Crystal & Symmetry & Method & Remark & Configurational energy (P2/m ordering taken as zero) [meV/atom] \\
\hline
ScZr$_{2}$NbC$_{4}$ & Imma & HSE & doubtful: it includes the strain energy of another functional's geometry & 21.04 \\